DFT results

When Cd1 Cu2 Se1 Sn1 Te3 in Cm, no. 8 is calculated with HSE06 + spin-orbit coupling, the 300 K conductivity-to-relaxation-time ratio (undoped) is 6.1e-05 ×10¹⁸ per Ω m s, the 600 K conductivity-to-relaxation-time ratio (undoped) is 0.025 ×10¹⁸ per Ω m s and the 900 K conductivity-to-relaxation-time ratio (undoped) is 0.24 ×10¹⁸ per Ω m s.